Computed values

compound  symmetry  method  remark  result
Ti2SnO4  P-4  r²SCAN+U+rVV10  -  cell volume (Z = 11) 1079 Å³
Heusler Ni2MnIn  -  DFT (PBEsol)  -  cell volume V (Z = 4) 211.4 Å³; volume per atom 13.21 Å³
Nb5Mo  Cmmm  PET-OMat-S (machine-learned potential)  -  unit cell volume 213.8 Å³; number of atoms in the cell 12
HfTiCo3GeSi3  Pm  MACE-MPA-0 (machine-learned potential)  doubtful: it relaxed to a cell whose proportions differ from the given one's by over 8%  unit cell volume (9 atoms) 122.7 Å³
BaSr2SnO  P4/mmm  DFT (PBEsol)  -  cell volume 141.2 Å³; number of formula units Z 1; volume per atom 28.23 Å³
gamma-Ni  -  CHGNet 0.3.0 (machine-learned potential)  -  conventional cell volume 43.00 Å³; number of atoms in the cell 4
Ba2Ca2AsBiS  I4mm  DFT (PBEsol)  -  unit cell volume 464.4 Å³; number of formula units Z 2; volume per atom 33.17 Å³
Zn4Se3S  P-43m  AM05  -  unit cell volume 177.9 Å³; number of formula units Z 1; volume per atom 22.24 Å³
β-BeO  -  DFT (r2SCAN)  -  volume of the unit cell (Z = 4) 57.13 Å³; volume per atom 7.141 Å³
Na2ZnSnGe4  I-42d  DFT (r2SCAN)  -  conventional cell volume 713.9 Å³; number of formula units Z 4; volume per atom 22.31 Å³
Pt2Si3  P-3m1  DFT (PBEsol)  -  cell volume 79.02 Å³; number of formula units Z 1
Na2H2OTe  Pm  DFT (LDA)  -  volume of the conventional unit cell (6 atoms) 98.78 Å³
Ba2Al2Se5  Pbca  r²SCAN+rVV10  -  unit cell volume (Z = 8) 2059 Å³
Sc2GaN3  Pm  PET-MAD-S 1.6 (machine-learned potential)  -  unit cell volume 160.8 Å³; number of atoms in the cell 12
zinc-blende GaBi  F-43m  vdW-DF-cx  -  unit cell volume 263.1 Å³; number of formula units Z 4
Cu3Ag4  R-3m  DFT (r2SCAN)  -  volume of the conventional unit cell (hexagonal axes, Z = 3) 314.8 Å³; volume per atom 14.99 Å³
LiFe2TiO6  P1  r²SCAN+U  -  unit cell volume (Z = 1) 99.20 Å³; volume per atom 9.920 Å³
SnPBr  P3m1  DFT (LDA)  -  volume of the unit cell 74.97 Å³; number of formula units Z 1; volume per atom 24.99 Å³
Sc4O4Se3  Amm2  DFT (r2SCAN)  -  unit cell volume 336.2 Å³; number of formula units Z 2
Sn4SiGe3  Pm  DFT (PBE)  -  unit-cell volume (8 atoms) 239.4 Å³
Sc3OsBe3Si2  P-62m  DFT (r2SCAN)  -  unit cell volume (Z = 1) 133.7 Å³; volume per atom 14.86 Å³
Pt5Pd4  Immm  PET-MAD-S 1.6 (machine-learned potential)  -  volume of the unit cell (18 atoms) 273.2 Å³; volume per atom 15.18 Å³
Li3InU3Se8  R-3m  DFT (r2SCAN)  -  unit-cell volume (hexagonal axes, Z = 3) 1140 Å³; volume per atom 25.33 Å³
MgAg14Sn  P4/mmm  DFT (r2SCAN)  -  unit-cell volume 283.0 Å³; number of atoms in the cell 16; volume per atom 17.69 Å³